Q: What does r²SCAN give for the (0001) surface of Fe3NiP2 (space group P-62m)?
A: The surface energy per unit area is 1.84 J/m^2.

Task: estimate the r2SCAN+U result for CrSnO2 (space group P63/mmc) (at 300 K).
Answer: median speed of heat-carrying phonons along the highest-κ direction 3.5 km s⁻¹ and median relaxation time of heat-carrying phonons along the highest-κ direction 6.6 ps

Task: estimate the r2SCAN+rVV10 result for amorphous boron-carbon (68 at.% B and 32 at.% C, 1.972 g/cc) (remark: a learned potential made the glass; this method failed its lab check; its conductivities tend to be low).
Answer: Allen-Feldman thermal conductivity at 600 K 1.92 W m⁻¹ K⁻¹

Task: estimate the r²SCAN result for yttrium titanium arsenide (YTiAs) (space group P4/nmm).
Answer: DOS at E_F 0.54 per eV per atom

Task: estimate the r2SCAN+rVV10 result for AgSbBr4 (space group C2/c).
Answer: computed smallest valence-to-conduction band separation at the same k-point 2.35 eV and computed band gap including spin-orbit coupling 2.14 eV

Q: What does r2SCAN + SOC give for CB electrons in yttrium copper hafnium sulfide (YCuHfS₄) (space group Imma) (remark: The undoped crystal's own electrons and holes change the coefficient by 10 μV/K or more up to 10¹⁹ per cm³ at 600 K and up to 10¹⁹ at 900 K, and the second set's often at heavier doping and lower temperature too. Those values hang on the gap, and on giving electrons and holes the same relaxation time. r2SCAN usually makes a gap too narrow. HSE06 gives these bands a gap of 0.99 eV)?
A: The maximum power factor per unit relaxation time (PF/τ) at 300 K is 2.3 ×10¹⁰ W/(m K² s), the maximum power factor per unit relaxation time (PF/τ) at 600 K is 9.4 ×10¹⁰ W/(m K² s) and the maximum power factor per unit relaxation time (PF/τ) at 900 K is 21 ×10¹⁰ W/(m K² s).

Task: estimate the r²SCAN result for K3 Mg3 Mn2 P9 Zn7 (space group Cm).
Answer: density ρ 3.46 g/cm^3, energy relative to competing phases 4 meV atom⁻¹ and cohesive energy 2.86 eV per atom

Q: What does r²SCAN give for Ti4PS5 (space group C2/m)?
A: The compression modulus is 81 GPa.